* Cr16CoNi (C2/m, monoclinic): PBEsol+DMFT electronic heat capacity coefficient γ 93.76 mJ/(mol K²)
* TiRu6Ge6 (P6/mmm, hexagonal), in the TiCo6Ge6 lattice: PBEsol+DMFT electronic heat capacity coefficient γ 34.27 mJ/(mol K²)
* Ta5VPdAu (Pmm2, orthorhombic), (1+1) SL: PBEsol+DMFT electronic heat capacity coefficient γ 46.536 mJ/(mol K²)
* Nb2Mo (Cmcm, orthorhombic): PBEsol+DMFT electronic heat capacity coefficient γ 6.525 mJ/(mol K²)